Simulation summary

With r2SCAN, we obtain for tetragonal K5La4Si4O16F (space group I-4, #82) an energy above the convex hull of 0.0 meV/atom, a cohesive energy of 6.02 eV/atom and a density ρ of 4.36 g/cm^3.

With r2SCAN, we obtain for Sn3Bi2Se3Te3 (space group C2/m) (+3% biaxial strain in the (010) plane) a lattice parameter a of 14.26 Å, a b-axis lattice constant of 6.054 Å, a c lattice constant of 8.895 Å, a density ρ of 6.396 g/cm^3, a mean NN distance of 2.983 Å and a minimum distance from Sn to its nearest neighbors of 2.876 Å.

Calculations on rhombohedral B8AsP (space group R3m, #160) with HSE06 yield a theoretical minimum direct band gap of 2.17 eV.

Calculations on a random alloy of Ga0.5Fe0.5N (space group F-43m) with r2SCAN yield an average volume per atom of 11.3 A^3/atom.

With LDA, we obtain for Zr2InN MAX phase a D(E) averaged from about 0.2 eV below to about 0.2 eV above EF of 0.412 states/eV per atom.

With r2SCAN+rVV10, we obtain for hexagonal Ho6FeSb2 (space group P-62m, #189) (remark: metallic, and in good metals electrons carry most of the heat) a Debye temperature TD of 222 K and a κ_min of 0.48 W/mK.

With r2SCAN, we obtain for Sc3Cu4Ga2 (space group P-3m1) an electric field gradient Vzz at Ga of -2.71 ×10²¹ V/m², a Ga quadrupolar asymmetry parameter ηQ of 0.00, a Ga quadrupolar coupling constant CQ (absolute value) of 11.2 MHz and a highest ν_NQR(Ga) of 5.60 MHz.

Calculations on monoclinic Na3TlY2O6 (space group C2/m, #12) with r2SCAN yield a me* of 0.55 m_e.

Calculations on glassy Ge28Se55Te17 with r2SCAN with HSE06's shift (remark: a learned potential made the glass) yield a RI at 1550 nm of 2.739.

With HSE06+SOC, we obtain for negative charge carriers (e⁻) in rocksalt indium nitride (space group Fm-3m, #225) a peak τ-scaled power factor σS²/τ at room temperature of 1.3 ×10¹⁰ W/(m K² s), a peak τ-scaled power factor σS²/τ at 600 K of 3.6 ×10¹⁰ W/(m K² s) and a peak τ-scaled power factor σS²/τ at 900 K of 6.5 ×10¹⁰ W/(m K² s).

With r2SCAN, we obtain for CrHfF6 (space group I4/mmm) (no spin) a lattice parameter a of 5.626 Å, a c lattice constant of 7.956 Å, a density ρ of 4.543 g/cm^3 and a mean NN distance of 1.986 Å.

Calculations on orthorhombic Ti3BiN (space group Cmcm, #63) with r2SCAN yield a N(EF) with SOC of 0.72 per eV per atom.

With PBEsol, we obtain for rhombohedral BeHgMg2Te4 (space group R3m, #160) an average volume per atom of 30.7 A^3/atom.

Calculations on rhombohedral Li(O2)4 (space group R-3m, #166) with r2SCAN+rVV10 yield an Im ε_inter at ħω = 3 eV of 1.9 and an Im ε_inter at ħω = 5 eV of 0.00.

Calculations on glassy 83.6SiO2-5.8Al2O3-10.6ZnO (mol%) with r2SCAN+rVV10 (remark: a learned potential made the glass; the cells have voids) yield a harmonic vibrational heat capacity per unit mass at 500 K of 0.920 kJ/(kg K) and a harmonic vibrational heat capacity per unit mass at 600 K of 0.979 kJ/(kg K).

Calculations on tetragonal terbium oxytelluride (space group I4/mmm, #139) with r2SCAN (remark: has imaginary modes) yield a largest imaginary phonon frequency of -24 cm^-1, a maximum phonon frequency of 596 cm^-1 and a highest LO phonon frequency at Γ of 556 cm^-1.